DFT results

FePtSe (space group P-3m1, #164), fixed FeNiSe cell by PBEsol+DMFT -> maximum PM-phase persistent d-shell moment 2.417 μ_B, largest equal-time local magnetic moment of any d shell 2.678 μ_B
Sr₂YAgSe₄ (space group P2/m, #10) by SevenNet-l3i5 (machine-learned potential) -> G_H 20.13 GPa, VRH-averaged elastic modulus E 53.06 GPa, maximum phonon frequency at Γ (simulation cell) 178.7 1/cm, ν_H 0.318, polycrystalline longitudinal sound velocity 3.825 km/s, polycrystalline transverse sound velocity 1.975 km/s
Fe2NiRh (space group I4/mmm) by r²SCAN -> wavelength of the dip in R(λ) 610 nm, R at the reflectance dip 57 %
Sm₂OSeF₂ (space group P6₃/m, #176) by r²SCAN -> first moment of the normalized samarium partial phonon density of states 136 1/cm, first moment of the normalized oxygen partial phonon density of states 416 1/cm, first moment of the normalized selenium partial phonon density of states 142 1/cm, first moment of the normalized fluorine partial phonon density of states 284 1/cm